At the DFT-r2SCAN level, the (0001) surface of ZrMn2 (P63/mmc) shows an electron work function of 3.25 eV.

At the DFT-PBEsol level, a Sc$_{3}$La$_{2}$(11-20) slab (R-3m) (d$_{slab}$ = 5.1 Å) shows an electron work function of 2.96 eV.